Calculated properties

Compound, Space group, System, Method, E_ads(H) from the RPA [eV]
NiAs-type PtSn, P63/mmc, "(10-10) surface, sites: 1", "RPA, on RPBE's structures", -0.10